Computed values

CuAsF₆ in P3̄1c was studied in DFT-r2SCAN, where its effective mass of electrons equals 0.59 m₀.